- F6HLu2Na [Cm]: DFT-r2SCAN conventional cell volume 233.4 Å³, number of atoms in the cell 20
- Cr2Ga [I4/mmm]: DFT-r2SCAN unit cell volume (6 atoms) 73.24 Å³
- K2NbO6Ta [Fm-3m]: SCAN+rVV10 conventional cell volume (40 atoms) 504.9 Å³
- TiSn2Se6 [C2/m]: vdW-DF-cx unit cell volume (Z = 2) 436.8 Å³